| compound | space group | functional | result |
|---|---|---|---|
| Au12Zn3Cu intermetallic | Im-3m | PET-OMAD-S (machine-learned potential) | unit-cell volume (32 atoms) 512.1 Å³; volume per atom 16.00 Å³ |
| rubidium scandium copper nitride (RbScCuN2) | P-4m2 | GGA-PBE | cell volume 95.92 Å³; number of atoms in the cell 5; volume per atom 19.18 Å³ |
| rubidium bismuth copper fluoride (RbBiCu2F8) | I422 | r²SCAN | volume of the unit cell 358.6 Å³; number of formula units Z 2; volume per atom 14.94 Å³ |
| RuAsSe | P21/c | r²SCAN | volume of the conventional unit cell (12 atoms) 212.0 Å³; volume per atom 17.67 Å³ |
| Lu2C2O7 | C2/m | GGA-PBEsol | unit-cell volume 227.3 Å³; number of formula units Z 2 |
| α-SnO | - | PBE+D3 | conventional cell volume 70.08 Å³; number of atoms in the cell 4 |
| iron cobalt sulfide (FeCo3S8) | R-3 | GGA-PBE | unit cell volume (hexagonal axes) 495.4 Å³; number of atoms in the cell 36 |
| Al6C3N2 | R-3m | r²SCAN+rVV10 | cell volume V (hexagonal axes) 368.6 Å³; number of atoms in the cell 33 |
| TiFe2Si | Fm-3m | DFT-LDA | unit cell volume (Z = 4) 173.6 Å³; volume per atom 10.85 Å³ |
| indium sulfide (InS) | R-3m | r²SCAN+rVV10 | conventional cell volume (hexagonal axes) 317.4 Å³; number of formula units Z 6; volume per atom 26.45 Å³ |
| BaFeGeO6 | P312 | GGA-PBEsol | unit-cell volume (Z = 1) 121.9 Å³ |
| hafnium zirconium niobium oxide (Hf2ZrNbO8) | P-4m2 | GGA-PBE | unit-cell volume 134.2 Å³; number of formula units Z 1 |
| lead beryllium oxide (PbBe3O4) | P-62c | r²SCAN | conventional cell volume 165.6 Å³; number of formula units Z 2; volume per atom 10.35 Å³ |
| NpAuHg intermetallic | P63/mmc | r²SCAN | cell volume 137.9 Å³; number of atoms in the cell 6 |
| scandium sulfide (Sc3S4) | I4/mmm | vdW-DF2 | volume of the conventional unit cell 295.9 Å³; number of atoms in the cell 14 |
| HfTi2WO8 | Imm2 | r²SCAN | unit cell volume (24 atoms) 269.3 Å³; volume per atom 11.22 Å³ |
| TlSe-type InGaSe2 | I4/mcm | r²SCAN+rVV10 | unit cell volume (16 atoms) 404.5 Å³ |
| B2 NiAl | Pm-3m | RPBE | unit-cell volume 24.74 Å³; number of atoms in the cell 2 |
| cadmium zinc sulfide (CdZn3S4) | Amm2 | Stillinger-Weber (force field) | volume of the unit cell 375.0 Å³; number of atoms in the cell 16 |
| manganese iron silicide (Mn5Fe6Si) | Immm | MACE-MPA-0 (machine-learned potential) | cell volume V 264.2 Å³; number of atoms in the cell 24 |
| PtAgF6 | R-3 | PET-MAD-S 1.6 (machine-learned potential) | cell volume V (hexagonal axes) 327.8 Å³; number of formula units Z 3 |
| La2Ti2O7 pyrochlore | - | PET-OMAD-S (machine-learned potential) | unit cell volume (Z = 8) 1124 Å³ |
| LaAu4 intermetallic | I4/mmm | r²SCAN+SOC | unit cell volume 215.4 Å³; number of atoms in the cell 10 |
| CuBiSeTe | R-3m | r²SCAN+D3(BJ) | unit cell volume (hexagonal axes, 24 atoms) 637.2 Å³ |
| YbAu2 intermetallic | I4/mmm | GGA-PBEsol | unit cell volume 120.5 Å³; number of atoms in the cell 6 |
| TeAsCl | P3m1 | PET-MAD-S 1.6+D3(BJ) (machine-learned potential) | unit cell volume (Z = 1) 80.21 Å³ |
| lanthanum iridium silicide (LaIr3Si2) | P6/mmm | GGA-PBEsol | unit cell volume 99.46 Å³; number of atoms in the cell 6 |
| YTaPb intermetallic | P4/nmm | AM05 | unit cell volume 142.0 Å³; number of atoms in the cell 6 |
| TaMoO | P4/mmm | r²SCAN | unit cell volume (3 atoms) 38.55 Å³ |
| tungsten molybdenum nitride (WMoN2) | P3m1 | GGA-PBE | volume of the conventional unit cell 162.9 Å³; number of atoms in the cell 16; volume per atom 10.18 Å³ |
| AlTaCSi | R3m | GGA-PBE | unit cell volume (hexagonal axes, Z = 3) 159.9 Å³ |
| InAl2As2Bi | P3m1 | GGA-PBEsol | volume of the unit cell (6 atoms) 164.7 Å³ |